Calculated properties

Crystal	Symmetry	System	Theory	Remark	Result
Sr4PdAg3	Pmm2	-	r2SCAN meta-GGA	-	Im ε_inter at ħω = 0.5 eV 30; Im ε_inter at ħω = 0.75 eV 25; Im ε_inter at ħω = 1 eV 18; Im ε_inter at ħω = 1.25 eV 16; Im ε_inter at ħω = 1.5 eV 15; Im ε_inter at ħω = 2 eV 11
In3AsP2	Cc	-	r2SCAN+rVV10	-	bulk modulus 67 GPa
C24H36N2NiO8	P1	-	r2SCAN+rVV10	-	average volume of nitrogen atoms by Bader partitioning 8.5 Å3; average volume of hydrogen atoms by Bader partitioning 5.6 Å3; average volume of nickel atoms by Bader partitioning 9.1 Å3; average volume of carbon atoms by Bader partitioning 9.2 Å3; average volume of oxygen atoms by Bader partitioning 16.4 Å3
Al in place of Si at the interface of Ti5Si3(0001) on Si(111)	-	1.95×10¹⁴ per cm²	HSE06 hybrid DFT	another sort of site lies lower; the contact is strongly strained; an idealized interface; the same calculation in r2SCAN failed its lab check	energy on the substitutional site in the interior of Si relative to the main interface site 1.47 eV; E_rel (substitutional, Si atomic layer 3, main interface site = 0) 0.76 eV; site energy when replacing a host atom in the second silicon atomic layer, with the main interface site taken as zero 0.00 eV; energy change on moving the impurity from the main interface site to a substitutional site in the first silicon atomic layer 0.09 eV; substitutional impurity energy on the silicon site in the bulk region of Ti5Si3, referenced to the principal interface site 1.40 eV
Y4Ge2N	I4/mmm	-	r2SCAN meta-GGA	-	Y 4d partial density of states at the Fermi level per eV per Y atom 1.10; Ge 4s partial density of states at the Fermi level per eV per Ge atom 0.008; Ge 4p partial density of states at the Fermi level per eV per Ge atom 0.10; N 2p partial density of states at the Fermi level per eV per N atom 0.077
Sr2GeSe3	C2/c	-	r2SCAN+rVV10	-	inverse volume compressibility 44.9 GPa
Y4Ti3GeO14	R-3m	Ge vacancy, in the growth that favours it most	r2SCAN with HSE06 band edges	-	formation energy E_f of the defect with charge +1 for a Fermi level at the top of the valence band 4.39 eV; formation energy E_f of the defect with charge 0 for a Fermi level at the top of the valence band 6.01 eV; formation energy E_f of the defect with charge -1 for a Fermi level at the top of the valence band 7.71 eV; formation energy E_f of the defect with charge -2 for a Fermi level at the top of the valence band 9.79 eV; formation energy E_f of the defect with charge -3 for a Fermi level at the top of the valence band 11.60 eV
FeW3B4	Pmm2	-	r2SCAN + SOC	-	orbital moment μ_L of Fe for b-axis magnetisation 0.091 μ_B; Fe orbital magnetic moment (spin quantization axis along c) 0.066 μ_B
RuZrWN2	R3m	-	DFT (PBEsol)	-	mean atomic volume 11.8 Å^3/atom
Zr3O3N2	Cmcm	-	r2SCAN meta-GGA	-	average static dielectric constant 18.6; mean energy ⟨ħω⟩ of the polar phonon modes 87 meV; ⟨ħω_ph⟩ 47 meV
TiSeO	P31	in the GeSeO lattice	r2SCAN meta-GGA	-	electron band mass 3.17 m₀
C15 Fe2Hf	-	-	r2SCAN meta-GGA	-	shear modulus μ 96.4 GPa; elastic modulus 239 GPa; Poisson's ratio 0.24; D_calc 11.1 g cm⁻³; inverse volume compressibility 154 GPa; universal anisotropy 0.12
Y3Eu	Imm2	-	r2SCAN meta-GGA	-	ΔE_f 0.03 eV per atom
ScTaAl2	P4/mmm	-	r2SCAN meta-GGA	-	DOS at the Fermi level 0.37 per eV per atom
Mn4AlSnGe	I4/mmm	-	r2SCAN meta-GGA	the magnetic order is undecided	max. atomic moment 3.93 μ_B; volume magnetization μ_0M 0.00 T; absolute spin polarisation at the Fermi level 0.00 %; E(lowest non-FM order) − E(FM) -70 meV per magnetic atom
YSrO	C2/m	(001)-oriented surface, thickness t = 7.8 Å	r2SCAN meta-GGA	-	N(E) within ~0.2 eV of E_F 0.743 states/eV per atom
Zn6SrBa5	Cmmm	-	r2SCAN meta-GGA	-	⟨q_Bader⟩(Ba) 1.04 e; ⟨q_Bader⟩(Sr) 1.25 e; ⟨q_Bader⟩(Zn) -1.07 e
Ru2MoTi3	P4/mmm	-	WC	-	N(E) within ~0.4 eV of E_F 0.685 states/eV per atom
C12H30N2O14	P-1	-	r2SCAN+rVV10 shifted to the HSE06 gap	-	energy at which direct absorption first reaches 1 per micrometre 5.07 eV; computed optical absorption onset relative to E_g 0.00 eV; energy at which direct absorption first reaches 10 per micrometre 6.75 eV; 589 nm absorption coefficient due to k-conserving transitions 0.00 per μm; ideal PCE at 0.5 μm absorber thickness (direct transitions only) 0.0 %
Pm-3n W(111) on P-3m1 Ge2Sb2Te5(0001)	-	-	r2SCAN+rVV10	-	shortest interatomic distance across the interface 2.69 Å; interface dipole barrier -0.56 eV
AgHoTe2	P-421m	-	r2SCAN+rVV10	-	bulk modulus 49 GPa
Li8P2S	Immm	-	r2SCAN meta-GGA	-	occupation n_3p per P atom 5.0; occupied P 3p band centre relative to the VBM -1.56 eV; occupation n_3p per S atom 5.4; occupied S 3p band centre relative to the VBM -3.41 eV
Pu2TlS6	Immm	-	r2SCAN meta-GGA	-	total magnetic moment per atom 1.00 μB per atom
TlLiCsBr3	P21/m	-	HSE06 hybrid DFT	-	computed minimum direct energy gap 4.44 eV; computed E_g^SOC 4.19 eV; computed lowest direct energy gap with spin–orbit effects 4.21 eV
Si4CGe3	P3m1	-	DFT (PBEsol)	-	computed band gap 0.00 eV
wurtzite CdSe	P63mc	-	G0W0@r2SCAN (with r2SCAN's spin-orbit coupling added)	-	computed lowest direct G₀W₀ quasiparticle gap including SOC 1.71 eV; lowest direct bandgap relative to the fundamental bandgap (one-shot GW with spin-orbit interaction) 0.00 eV
HfZnCa2S5	Cmc21	-	r2SCAN meta-GGA	-	vibrational contribution to the free energy at 50 K 36 meV atom⁻¹; vibrational contribution to the free energy at 100 K 33 meV atom⁻¹; vibrational contribution to the free energy at 200 K 16 meV atom⁻¹; vibrational contribution to the free energy at 298 K -11 meV atom⁻¹; vibrational contribution to the free energy at 600 K -136 meV atom⁻¹; vibrational contribution to the free energy at 1000 K -360 meV atom⁻¹
NbSnS2	P63/mmc	-	r2SCAN meta-GGA	metallic, and in good metals electrons carry most of the heat	carrier thermal conductivity at room temperature according to the Wiedemann–Franz law 22 W/m-K; bulk-to-shear modulus ratio 2.36; P-wave velocity V_P 4.70 km s⁻¹; transverse speed of sound 2.45 km s⁻¹; mean sound speed 2.74 km s⁻¹; θ_Debye 295 K; minimum phonon thermal conductivity 0.70 W/m-K
GaNaFr2Cl5F	I4mm	strained +5.4% in shear between [110] and [001]	DD-r2SCANH	-	computed min. direct gap 6.353 eV
Fe2CrBr8	Cm	-	r2SCAN+U+rVV10	-	⟨q_Bader⟩(Fe) 1.30 e; ⟨q_Bader⟩(Cr) 1.47 e; ⟨q_Bader⟩(Br) -0.51 e
Ca2ZnF6	P21/c	electrons	r2SCAN + SOC	-	Seebeck coefficient S at T = 600 K and doping concentration 1e+18 cm⁻³ -514 uV/K; Seebeck coefficient S at T = 600 K and doping concentration 1e+19 cm⁻³ -318 uV/K; Seebeck coefficient S at T = 600 K and doping concentration 1e+20 cm⁻³ -139 uV/K
Al4InPd3La2	P-4m2	-	r2SCAN meta-GGA	-	ΔE_f -0.80 eV per atom